formula, symmetry, system, functional, result
PbMo3, "Pm-3n, No. 223", -, DFT-PBEsol, frequency of the lowest Γ-point optical mode (negative values denote imaginary frequencies) 72.10 cm⁻¹; average linear thermal expansion coefficient at 300 K 7.333 ppm/°C; Grüneisen constant γ at 300 K 2.061; Cp at 300 K 97.52 J/(mol K); entropy at 298.15 K 134.72 J/(mol K)
LiCuN, Pmn21, -, PBEsol+DMFT, γ 1.944 mJ/(mol K²)
Na2Ni(SeO4)2·2H2O, "P-1, No. 2", -, r2SCAN+U, heat capacity at 50 K and constant volume 57 J/(mol K); heat capacity at 100 K and constant volume 141 J/(mol K); heat capacity at 200 K and constant volume 245 J/(mol K); heat capacity at 298 K and constant volume 306 J/(mol K); heat capacity at 600 K and constant volume 388 J/(mol K); heat capacity at 1000 K and constant volume 424 J/(mol K)
Ti2PtAl3, P63/mmc, +3% biaxial strain in the (0001) plane, PBEsol+DMFT, γ 21.948 mJ/(mol K²)
YNi2Al5, I4/mmm, -, DFT (r2SCAN), ΔE_hull 83 meV per atom; cohesion energy 4.46 eV/atom; DOS at the Fermi level 0.35 per eV per atom; γ_band 6.56 mJ/(mol K²); mass density 4.56 g/cm^3
In4Ni2Pt, "R-3m, No. 166", -1.5% uniaxial strain along [0001], PBEsol+DMFT, γ 10.885 mJ/(mol K²)
ScAgS2, "C2/m, No. 12", -, DFT (r2SCAN), heat capacity at 50 K and constant volume 28.8 J/(mol K); heat capacity at 100 K and constant volume 56.4 J/(mol K); heat capacity at 200 K and constant volume 83.2 J/(mol K); heat capacity at 298 K and constant volume 91.6 J/(mol K); heat capacity at 600 K and constant volume 97.6 J/(mol K); heat capacity at 1000 K and constant volume 98.8 J/(mol K)
NiBiO3, "R3m, No. 160", -, PBEsol+DMFT, γ 8.855 mJ/(mol K²)
InMgLa3, "Cmcm, No. 63", -, DFT (r2SCAN), ΔE_hull 28 meV per atom; cohesion energy 3.50 eV/atom; DOS at the Fermi level 0.72 per eV per atom; γ_band 8.50 mJ/(mol K²); mass density 5.63 g/cm^3
Ni3Y2P4, "P-4m2, No. 115", -, PBEsol+DMFT, γ 6.624 mJ/(mol K²)
(110) RuTi3 surface, "Fm-3m, No. 225", 4.4 Å film, PBEsol+DMFT, γ 35.608 mJ/(mol K²)
(001) MoTa6 surface, "I4/mmm, No. 139", 11.5 Å film, PBEsol+DMFT, γ 17.388 mJ/(mol K²)
laurionite (PbOHCl), -, -, DFT (r2SCAN), heat capacity at 50 K and constant volume 32.0 J/(mol K); heat capacity at 100 K and constant volume 50.8 J/(mol K); heat capacity at 200 K and constant volume 69.2 J/(mol K); heat capacity at 298 K and constant volume 78.4 J/(mol K); heat capacity at 600 K and constant volume 87.6 J/(mol K); heat capacity at 1000 K and constant volume 91.2 J/(mol K)
Zr2Pd3Au4, C2/m, -, DFT (r2SCAN), ΔE_hull 10 meV per atom; cohesion energy 4.78 eV/atom; DOS at the Fermi level 0.34 per eV per atom; γ_band 7.29 mJ/(mol K²); mass density 13.88 g/cm^3; formation enthalpy with spin-orbit coupling -0.646 eV/atom
B2 ZnY, -, -, DFT-PBEsol, average linear thermal expansion coefficient at 300 K 12.11 ppm/°C; Grüneisen constant γ at 300 K 1.257; Cp at 300 K 50.62 J/(mol K); entropy at 298.15 K 83.98 J/(mol K)
Ta4SiTe4, "Pbam, No. 55", -, r2SCAN+rVV10, ΔE_hull 0.0 meV per atom; cohesion energy 5.93 eV/atom; DOS at the Fermi level 0.08 per eV per atom; γ_band 1.71 mJ/(mol K²); mass density 8.90 g/cm^3; formation enthalpy with spin-orbit coupling -0.575 eV/atom